Simulation summary

Formula & Space group & Functional & Result \\
\hline
BiTeI & P3m1 & r2SCAN+D4 & sliding barrier ΔE$_{slide}$ 1.44 meV Å⁻² \\
Pt$_{3}$GeBi$_{5}$ & P31m & optB86b-vdW & sliding barrier ΔE$_{slide}$ 10.36 meV Å⁻²; sliding energy barrier (higher value if there are two interlayer gaps) 10.36 meV Å⁻² \\
BaGa & R-3m & r2SCAN+rVV10 & sliding barrier ΔE$_{slide}$ 0.38 meV Å⁻²; sliding energy barrier (higher value if there are two interlayer gaps) 0.38 meV Å⁻² \\